Formula, Symmetry, Theory, Unit cell volume [Å³], Number of formula units Z, Volume per atom [Å³]
YSc5Ga2O2, "Amm2, orthorhombic", MACE-MPA-0 (machine-learned potential), 352.2, 2, 17.61